Simulation summary

r2SCANh run on F8NaO40Ti8Tl7W8 (Cm, no. 8) finished: volume of the unit cell = 2161 Å³, number of atoms in the cell = 144
DFT-r2SCAN run on AsBaGaGeMnNi3Zn (P4/nmm, no. 129) finished: volume of the conventional unit cell = 310.5 Å³, number of formula units Z = 2
DFT-PBEsol run on Pb2Se3Sn (P-3m1, no. 164) finished: cell volume (6 atoms) = 166.4 Å³, volume per atom = 27.74 Å³
MS2 run on defect chalcopyrite cadmium indium telluride finished: cell volume V = 495.5 Å³, number of atoms in the cell = 14